Calculated properties

| formula | space group | system | method | magnetic moment [μB per atom] |
|---|---|---|---|---|
| Y2FeO4 | I4/mmm | at 6 GPa | GGA-PBEsol | 0.36 |
| U₂Ra₂O₇ | Imma, #74 | - | r2SCAN+U | 0.00 |
| MnRhSr₂N | P4/mmm, #123 | - | r²SCAN | 0.90 |
| Sb4BO6(BO3) | P21 | - | HSEsol | 0.00 |
| W2Co3Ge | P63/mmc | - | GGA-PBEsol | 0.00 |
| Ruddlesden-Popper Mn₂K₃F₇ | - | - | r2SCAN+U | 0.00 |
| barium perrhenate (BaRe₂O₈) | P3̄, #147 | - | r²SCAN | 0.00 |
| In₃N | R3̄c, #167 | - | r²SCAN | 0.00 |
| GaCuMgBa | R3m, #160 | - | r²SCAN | 0.04 |
| AuEuAs | P6₃/mmc, #194 | (112̄0) surface plane, d_slab = 4.4 Å | r²SCAN | 2.33 |
| LaRuAuGe2 | P4/nmm | - | r²SCAN | 0.00 |
| Pt₂AgSe₂S₂ | P2/m, #10 | - | r2SCAN+rVV10 | 0.00 |